DFT results

Q: What does MACE-MPA-0 (machine-learned potential) give for MgPb$_3$S$_4$ (Pm$\bar{3}$m) (remark: doubtful: the cell and its end members may not have kept one structure)?
A: The excess enthalpy over a mechanical mixture of Fm$\bar{3}$m PbS and Fm$\bar{3}$m MgS is 123.0 meV/atom.